Y4Rh7As6 in Im-3m was studied in r²SCAN, where its convex hull distance ΔE_hull equals 8 meV per atom, its energy of cohesion equals 5.32 eV/atom, its density of states at the Fermi level equals 0.40 per eV per atom, its γ_band equals 16.1 mJ/(mol K²) and its density equals 8.67 g/cm^3.

LaCu4 in I4/mmm was studied in r²SCAN, where its convex hull distance ΔE_hull equals 53 meV per atom, its energy of cohesion equals 4.00 eV/atom, its density of states at the Fermi level equals 0.50 per eV per atom, its γ_band equals 5.95 mJ/(mol K²) and its density equals 7.68 g/cm^3.

Within r²SCAN, BaMnN3 (barium manganese nitride) in No. 63 is found to have a convex hull distance ΔE_hull of 9 meV per atom, an energy of cohesion of 4.57 eV/atom, a density of states at the Fermi level of 0.18 per eV per atom, a γ_band of 2.10 mJ/(mol K²) and a density of 5.18 g/cm^3.

the Nb-V-Ga compound NbV4Ga in No. 65 was studied in r²SCAN, where its convex hull distance ΔE_hull equals 95 meV per atom, its energy of cohesion equals 4.77 eV/atom, its density of states at the Fermi level equals 0.88 per eV per atom, its γ_band equals 12.42 mJ/(mol K²) and its density equals 6.93 g/cm^3.

Within r²SCAN, La5Al2Ge in I4/mcm is found to have a convex hull distance ΔE_hull of 36 meV per atom, an energy of cohesion of 4.33 eV/atom, a density of states at the Fermi level of 0.79 per eV per atom, a γ_band of 14.88 mJ/(mol K²) and a density of 5.69 g/cm^3.

Within r²SCAN, the Y-Rh compound Y5Rh2 in No. 15 is found to have a convex hull distance ΔE_hull of 0.0 meV per atom, an energy of cohesion of 5.08 eV/atom, a density of states at the Fermi level of 1.09 per eV per atom, a γ_band of 17.92 mJ/(mol K²) and a density of 5.83 g/cm^3.

Within r²SCAN, the Ba-Cu-Sn compound Ba6Cu2Sn7 in No. 12 is found to have a convex hull distance ΔE_hull of 91 meV per atom, an energy of cohesion of 3.47 eV/atom, a density of states at the Fermi level of 0.61 per eV per atom, a γ_band of 21.6 mJ/(mol K²), a density of 5.87 g/cm^3 and a heat of formation with spin-orbit effects included of -0.616 eV/atom.

Within r²SCAN, the La-Ru-Bi compound La6Ru3Bi in No. 11 is found to have a convex hull distance ΔE_hull of 66 meV per atom, an energy of cohesion of 4.93 eV/atom, a density of states at the Fermi level of 0.54 per eV per atom, a γ_band of 12.8 mJ/(mol K²), a density of 7.41 g/cm^3 and a heat of formation with spin-orbit effects included of -0.448 eV/atom.